Compound; Space group; Method; Result
Mg2ZrIn; P4/mmm; HISS; "volume of the unit cell (4 atoms) 89.43 Å³; volume per atom 22.36 Å³"
MoPtSe4; P-6m2; rev-vdW-DF2; cell volume (Z = 1) 125.6 Å³
Ca4AgAuN; Cmcm; r²SCAN; "volume of the unit cell (28 atoms) 688.8 Å³; volume per atom 24.60 Å³"
KInH2S2; Pm; GGA-PBEsol; unit-cell volume (Z = 1) 120.8 Å³